First-principles data

Ba2Ca(BO3)2 (space group C2/m), at 300 K by r2SCAN → phononic part of the thermal conductivity for heat flow along the crystallographic a axis 3.2 W/m-K, lattice thermal conductivity κl in the b direction 2.5 W/m-K, lattice thermal conductivity along [001] 2.2 W/m-K
tetragonal Ga2Te5 (space group #87), T = 600 K by r2SCAN+rVV10 → phononic part of the thermal conductivity for heat flow along the crystallographic a axis 1.2 W/m-K, lattice thermal conductivity κl in the b direction 1.2 W/m-K, lattice thermal conductivity along [001] 2.0 W/m-K
monoclinic I2NbO (space group #5), T = 300 K by r2SCAN+rVV10 → phononic part of the thermal conductivity for heat flow along the crystallographic a axis 1.7 W/m-K, lattice thermal conductivity κl in the b direction 18 W/m-K, lattice thermal conductivity along [001] 11 W/m-K
Mg2SeS (space group I-42d), at 300 K by r2SCAN → phononic part of the thermal conductivity for heat flow along the crystallographic a axis 14 W/m-K, lattice thermal conductivity κl in the b direction 14 W/m-K, lattice thermal conductivity along [001] 14 W/m-K
monoclinic K3MoO7P (space group #12), T = 300 K by r2SCAN → κL 0.82 W/m-K, isotopically pure lattice thermal conductivity 0.82 W/m-K, lattice thermal conductivity of a polycrystal with 100 nm grains 0.77 W/m-K, lattice contribution to the thermal diffusivity 0.41 mm²/s, heat capacity at constant volume (Cv) 2.02 MJ/(m³ K)
Y2MgTe4 (space group C2/m), at 300 K by r2SCAN+rVV10 → κL 2.4 W/m-K, isotopically pure lattice thermal conductivity 2.4 W/m-K, lattice thermal conductivity of a polycrystal with 100 nm grains 1.7 W/m-K, lattice contribution to the thermal diffusivity 1.9 mm²/s, heat capacity at constant volume (Cv) 1.25 MJ/(m³ K), heat-capacity-weighted mean anharmonic linewidth relative to frequency (%) 2.3
monoclinic LuO24Y15 (space group #5), T = 300 K by r2SCAN → phononic part of the thermal conductivity for heat flow along the crystallographic a axis 10 W/m-K, lattice thermal conductivity κl in the b direction 11 W/m-K, lattice thermal conductivity along [001] 11 W/m-K
xilingolite (Bi2Pb3S6), T = 300 K by r2SCAN+rVV10 → κL 0.91 W/m-K, isotopically pure lattice thermal conductivity 0.91 W/m-K, lattice thermal conductivity of a polycrystal with 100 nm grains 0.85 W/m-K, lattice contribution to the thermal diffusivity 0.60 mm²/s, heat capacity at constant volume (Cv) 1.52 MJ/(m³ K), heat-capacity-weighted mean anharmonic linewidth relative to frequency (%) 6.8